{"formula": "AsCl3", "sg": "P2_12_12_1", "xc": "HSE06", "computed direct band gap [eV]": 5.26, "computed band-gap energy (incl. SOC) [eV]": 4.88}
{"formula": "FeO", "sg": "C2/m", "xc": "HSE06", "computed direct band gap [eV]": 2.62}